Compound & Space group & Method & Result \\
\hline
CsCl-type LiAg & Pm-3m & PET-MAD-S 1.6 (machine-learned potential) & volume of the conventional unit cell (2 atoms) 31.21 Å³ \\
Sr$_{2}$TeBr$_{2}$ & No. 164 & PET-OMat-S+D3(BJ) (machine-learned potential) & conventional cell volume 177.3 Å³; number of formula units Z 1 \\
rock-salt SrTe & Fm-3m & GGA-PBEsol & unit cell volume (Z = 4) 287.5 Å³ \\
Lu4Ni3Si3I & P63/mmc & r²SCAN & unit cell volume 425.7 Å³; number of formula units Z 2 \\
CsNiRhF$_{6}$ & No. 149 & r2SCAN+U & conventional cell volume 161.0 Å³; number of formula units Z 1 \\
LaYAl2 & Amm2 & SevenNet-l3i5 (machine-learned potential) & volume of the unit cell 220.2 Å³; number of formula units Z 2; volume per atom 27.53 Å³ \\
Sn$_{5}$C$_{4}$Ge & No. 160 & GGA-PBEsol & volume of the conventional unit cell (hexagonal axes) 543.4 Å³; number of formula units Z 3 \\
AgAlHf2O6 & P4/mmm & MACE-MPA-0 (machine-learned potential) & conventional cell volume 133.0 Å³; number of atoms in the cell 10; volume per atom 13.30 Å³ \\